Computed values

crystal	symmetry	case	method	result
MgCdSn2P4 (magnesium cadmium tin phosphide)	I-4	(100) face	the study of adsorption in HSE06 (starting from r²SCAN's structures)	oxygen adsorption energy calculated with the HSE06 hybrid functional -0.18 eV; sulfur adsorption energy calculated with the HSE06 hybrid functional -0.97 eV; E_ads(O) − E_ads(S) (HSE06) 0.79 eV
La2ThB6C3	R-3m	(0001) face	the study of adsorption in HSE06 (starting from r²SCAN's structures)	oxygen adsorption energy calculated with the HSE06 hybrid functional -2.55 eV
Zn2SnSiN4	Pmn21	(010) face, slab: large	the study of adsorption in HSE06 (starting from r²SCAN+rVV10's structures)	oxygen adsorption energy calculated with the HSE06 hybrid functional 2.70 eV; sulfur adsorption energy calculated with the HSE06 hybrid functional 0.29 eV; E_ads(O) − E_ads(S) (HSE06) 2.41 eV
zinc blende GaN	-	(110) face	the study of adsorption in HSE06 (starting from r²SCAN's structures)	oxygen adsorption energy calculated with the HSE06 hybrid functional 2.68 eV; sulfur adsorption energy calculated with the HSE06 hybrid functional -0.10 eV; E_ads(O) − E_ads(S) (HSE06) 2.78 eV